Ca2B6O11 in P21/c, O-site N (N_O), crystallographic site 4e at (0.11, 0.64, 0.03), synthesis conditions most favoring the defect
functional: r2SCAN with HSE06 band edges
energy of formation for net charge 0 with the electron chemical potential at the VBM: 2.71 eV
energy of formation for net charge -1 with the electron chemical potential at the VBM: 5.12 eV

Na3SbO3 in I-43m, O-site Cl (Cl_O), growth conditions most conducive to defect formation
functional: r2SCAN with HSE06 band edges
defect formation energy with EF halfway between the VBM and CBM: 2.16 eV

KCmS2 in R-3m
functional: r2SCAN+rVV10
absolute local spin moment on curium including SOC: 6.53 Bohr magnetons

monoclinic HfO2 in P21/c, Al–F defect pair (Al_Hf–F_O)
functional: DFT-HSE06
binding energy of the complex (EF = Ev + Eg/2, energy cost of separating the pair): 0.68 eV
binding energy of the complex (n-type limit, EF = Ec, energy cost of separating the pair): 0.48 eV
binding energy of the complex (neutral pair from neutral constituents, energy cost of separating the pair): 5.36 eV

Y3Zn2Al4 in C2/m
functional: DFT-r2SCAN
interband part of Im ε(ω) at a photon energy of 0.5 eV: 36
interband part of Im ε(ω) at a photon energy of 0.75 eV: 25
interband part of Im ε(ω) at a photon energy of 1 eV: 21
interband part of Im ε(ω) at a photon energy of 1.25 eV: 26
interband part of Im ε(ω) at a photon energy of 1.5 eV: 20
interband part of Im ε(ω) at a photon energy of 2 eV: 13

Ca2NiCu3Ge4 in P-4m2
functional: DFT-r2SCAN
cell volume per atom: 17.0 Å³ per atom

Nd(SeO3)Cl in Pnma
functional: DFT-HSE06
remark: 4f levels left out
computed energy gap: 5.67 eV

AuSbTe in C2/c, temperature: 600, bands: hse06, carriers: electrons, doping: 19
functional: AMSET without the carriers' screening of phonons (r2SCAN's bands fitted to HSE06's, with spin-orbit coupling)
polar optical phonon (POP) fraction of intrinsic electron scattering at 600 K: 70 %
polar optical phonon scattering rate of electrons in the pure crystal at 600 K: 8.7 per ps
σ (AMSET, ne = 10¹⁹ cm⁻³, T = 600 K): 670 S/cm
AMSET thermopower at n = 10¹⁹ cm⁻³ and T = 600 K: -352 μV K⁻¹

Cs3Ba2USe6 in C2/m
functional: r2SCAN+rVV10
square root of the a-axis mean-square displacement of Cs at 298 K: 0.180 Å
r.m.s. amplitude of vibration of cesium parallel to the b axis at 298 K: 0.160 Å
u_rms,∥c(Cs, 298 K): 0.150 Å
square root of the a-axis mean-square displacement of Ba at 298 K: 0.106 Å
r.m.s. amplitude of vibration of barium parallel to the b axis at 298 K: 0.106 Å
u_rms,∥c(Ba, 298 K): 0.132 Å

film of hexagonal LaGa2(0001) on orthorhombic ZrO2(100)
functional: r2SCAN+rVV10
remark: this method failed a lab check: work of separation
separation work: 1.84 J/m^2

CrO(SeO4) in P-1
functional: DFT-r2SCAN
vibrational contribution to the free energy at 50 K: 77 meV/atom
vibrational contribution to the free energy at 100 K: 76 meV/atom
vibrational contribution to the free energy at 200 K: 68 meV/atom
vibrational contribution to the free energy at 298 K: 53 meV/atom
vibrational contribution to the free energy at 600 K: -25 meV/atom
vibrational contribution to the free energy at 1000 K: -183 meV/atom

C10H11FINO2 in P-1
functional: r2SCAN+rVV10
bulk modulus divided by modulus of rigidity: 2.09
vl: 3.07 km/s
speed of sound (transverse waves): 1.66 km/s
average acoustic velocity: 1.85 km/s
Debye temperature: 255 K
minimal lattice thermal conductivity (k_min): 0.76 W/(m·K)